First-principles data

Bi<sub>3</sub>SbV<sub>4</sub>O<sub>16</sub> (P2), +1.6% biaxial strain in the (100) plane, other dimensions held by DFT-r2SCAN -> avg. NN distance r<sub>NN</sub> 1.820 angstrom, minimum distance from V to its nearest neighbors 1.661 angstrom, longest center-to-vertex distance in the V coordination polyhedron 1.826 angstrom